Compound	Symmetry	Theory	Result
LiPbI₃	R3̄	r2SCAN+rVV10	cell volume V (hexagonal axes) 1108 Å³; number of atoms in the cell 30
Ba₂RuAgN	P4/mmm	r2SCAN+rVV10	unit-cell volume 124.8 Å³; number of formula units Z 1
MgAg₂GeS₄	I4̄	DFT-PBEsol	volume of the conventional unit cell 348.3 Å³; number of formula units Z 2; volume per atom 21.77 Å³
Ti2Au2AlIn	P-4m2	DFT-HSE06	unit cell volume 117.1 Å³; number of formula units Z 1